{"compound": "NaV2O4", "space_group": "C2/c, #15", "method": "derived from Berry phases for the Born charges (r2SCAN+U)", "largest principal Born effective charge of V [e]": 6.44}